DFT results

We ran r2SCAN meta-GGA on Ag2IrCl2F4 [P-1] and found that its ΔE to next VB (same spin) is 0.32 eV.